Simulation summary

crystal; symmetry; system; functional; remark; result
orthorhombic I₂BrCl; Cmc2₁; -; r2SCAN+rVV10; -; "average Bader charge of I 0.35 e; average Bader charge of Br -0.30 e; average Bader charge of Cl -0.41 e"
rhombohedral sodium magnesium chloride (Na₂Mg₃Cl₈); R3̄m; -; r2SCAN shifted to the HSE06 gap; -; "photon energy at which the direct absorption coefficient reaches 1 μm⁻¹ 6.66 eV; calculated absorption threshold measured from the band-gap energy 0.08 eV; photon energy at which the direct absorption coefficient reaches 10 μm⁻¹ 7.53 eV; absorption coefficient at 589 nm from direct transitions 0.00 per μm; ideal solar cell efficiency η (thickness L = 0.5 μm, direct absorption) 0.0 %"
P3̄m1 SiTe₂ (0001) grown on Im3̄m W (111), fit 3; -; -; r2SCAN+rVV10; -; "separation work 2.66 J/m2; minimum distance across the interface d_min 2.53 Å; junction contact potential 1.01 eV"
Pnma BeAl₂O₄ (010) grown on F4̄3m GaN (110); -; -; r2SCAN+rVV10; -; "separation work 1.87 J/m2; minimum distance across the interface d_min 1.81 Å; interfacial dipole energy -0.628 eV"
Sr4CaF10; I4/m; -; r²SCAN; -; ΔE_f -4.23 eV per atom
orthorhombic calcium metastannate; -; -; r2SCAN with HSE06 band edges; -; "p-type doping limit above the VBM 1.41 eV; n-type Fermi-level limit below the conduction band edge -0.36 eV"
hexagonal Mg-Nb-Zn compound Mg₁₄NbZn; P6̄m2; -; r²SCAN; -; ρ_calc 2.43 g cm⁻³
trigonal Nb-V compound Nb₂V; P3̄m1; -; r2SCAN+D4; -; ΔE_f 0.05 eV per atom
monoclinic rubidium sodium titanium oxide (RbNaTiO₃); C2/c; 600 K; r²SCAN; -; "lattice thermal conductivity along the a axis 1.7 W m⁻¹ K⁻¹; κ_L,b 1.5 W m⁻¹ K⁻¹; phonon thermal conductivity parallel to c 3.9 W m⁻¹ K⁻¹"
tetragonal Y-Zr-Ir-Al compound YZrIr₂Al; I4̄m2; uniaxial strain ∥ [001]: -2.4%; r2SCAN+SOC; -; average volume per atom 19.8 Å³/atom
tetragonal Ba-Au-Al compound BaAu₄Al₄; I4/m; -; r²SCAN; -; "shear modulus of elasticity 38.9 GPa; Young's modulus 102 GPa; Poisson ratio (ν) 0.31; ρ_calc 9.03 g cm⁻³; B 89.4 GPa; universal elastic anisotropy (A_U) 0.96"
Bi2STeCl2; P3m1; O substituting for Cl (site 1 of 2), 1 in 8; LDA; doubtful: it includes the strain energy of another functional's geometry; substitution energy 0.58 eV
orthorhombic Sr-Cu-Sn compound SrCuSn₂; Cmcm; dilute In impurity; r²SCAN; it replaces Sn; "enthalpy of solution at saturation 0.07 eV; volume difference relative to the pure host -0.7 Å³ per solute atom"
SrBi2TiO6; R3; at 3 GPa; MACE-MPA-0 (machine-learned potential); -; average volume per atom 14.9 Å³/atom
monoclinic iron niobium sulfide (FeNbS₅); P2₁/m; -; r2SCAN+rVV10; -; average volume per atom 19.0 Å³/atom
orthorhombic Pd-Ag-Al compound Pd₆AgAl₂; Fmmm; -; HSE12; -; average volume per atom 14.8 Å³/atom